Simulation summary

monoclinic HfO<sub>2</sub> [P2<sub>1</sub>/c], (S<sub>O</sub> + N<sub>i</sub>) complex by hybrid DFT (HSE06) (remark: S_O–N_i(+1) can rearrange into a lower defect; S_O–N_i can rearrange into a lower defect; N_i can rearrange into a lower defect; a level of S_O–N_i may be missing) -> binding energy for Fermi energy at mid-gap (positive = bound) 0.56 eV
HfZrO4 [Pc], vacancy of O next to interstitial H, an ordered alloy by PBE0 (remark: the atom fills the vacancy) -> binding energy for V<sub>O</sub> (q = 0) + H<sub>i</sub> (q = +1) ⇌ (V<sub>O</sub>-H<sub>i</sub>) (q = +1) (positive = bound) 2.56 eV
4H-SiC [P63mc], Si on C's site next to interstitial O by hybrid DFT (HSE06) (remark: the host may rearrange around Si_C–O_i(+4); Si_C–O_i(+4) may not be converged) -> binding energy for Fermi energy at the valence band edge (positive = bound) 3.22 eV
wurtzite GaN [P63mc], Al on Ga's site next to interstitial N by hybrid DFT (HSE06) -> binding energy for Fermi energy at the valence band edge (positive = bound) 0.18 eV, binding energy for Fermi energy at mid-gap (positive = bound) 0.08 eV, binding energy for Fermi energy at the conduction band edge (positive = bound) 0.33 eV, binding energy for neutral pair from neutral constituents (positive = bound) 0.15 eV
GaAs, (C<sub>As</sub> + Mg<sub>Ga</sub>) complex by hybrid DFT (HSE06) -> binding energy for Fermi energy at the valence band edge (positive = bound) -0.14 eV, binding energy for Fermi energy at mid-gap (positive = bound) -0.14 eV, binding energy for Fermi energy at the conduction band edge (positive = bound) -0.14 eV, binding energy for neutral pair from neutral constituents (positive = bound) -0.14 eV
bixbyite Y<sub>2</sub>O<sub>3</sub>, (Hf<sub>Y</sub> + N<sub>O</sub>) complex by hybrid DFT (HSE06) (remark: Hf_Y–N_O(+5) may not be converged) -> binding energy for Hf<sub>Y</sub> (q = +1) + N<sub>O</sub> (q = +4) ⇌ (Hf<sub>Y</sub>-N<sub>O</sub>) (q = +5) (positive = bound) -0.93 eV
monoclinic Ga<sub>2</sub>O<sub>3</sub>, (F<sub>O</sub> + Ge<sub>Ga</sub>) complex by hybrid DFT (HSE06) -> binding energy for Fermi level at the host's own trapped hole's level (positive = bound) -0.86 eV, binding energy for Fermi energy at mid-gap (positive = bound) -0.86 eV, binding energy for Fermi energy at the conduction band edge (positive = bound) 0.14 eV, binding energy for neutral pair from neutral constituents (positive = bound) 0.14 eV
wurtzite ZnO [P63mc], Mg on Zn's site next to interstitial H by PBE0 -> binding energy for Mg<sub>Zn</sub> (q = 0) + H<sub>i</sub> (q = +1) ⇌ (Mg<sub>Zn</sub>-H<sub>i</sub>) (q = +1) (positive = bound) 0.00 eV
alpha-Al<sub>2</sub>O<sub>3</sub> [R-3c], (Ge<sub>Al</sub> + Hf<sub>Al</sub>) complex by PBE0 (remark: some electrons of Ge_Al–Hf_Al(-4) may be the host's own; Ge_Al–Hf_Al(-4) may not be converged; the host may rearrange around Ge_Al–Hf_Al(-4); some electrons of Ge_Al(-3) may be the host's own) -> binding energy for Ge<sub>Al</sub> (q = -3) + Hf<sub>Al</sub> (q = -1) ⇌ (Ge<sub>Al</sub>-Hf<sub>Al</sub>) (q = -4) (positive = bound) 1.34 eV